DFT results

TaAlY2O7 (P21, No. 4)
functional: r2SCAN
net magnetic moment μ: 0.00 μB/atom

durangite (NaAlAsO4F)
functional: r2SCAN
net magnetic moment μ: 0.00 μB/atom

CoBa3H5 (I4/mcm, No. 140)
functional: r2SCAN
net magnetic moment μ: 0.00 μB/atom

LiNbO3-type ReLiO3
functional: r2SCAN+rVV10
net magnetic moment μ: 0.00 μB/atom

thallium indium selenide (R-3m, No. 166)
functional: r2SCAN+rVV10
net magnetic moment μ: 0.00 μB/atom

Li5CoN3 (C2/m)
functional: r2SCAN
net magnetic moment μ: 0.00 μB/atom

ZrYO2N (C2/c, No. 15)
functional: r2SCAN
net magnetic moment μ: 0.00 μB/atom

SrGeC3 (P6/mmm, No. 191)
functional: r2SCAN
net magnetic moment μ: 0.00 μB/atom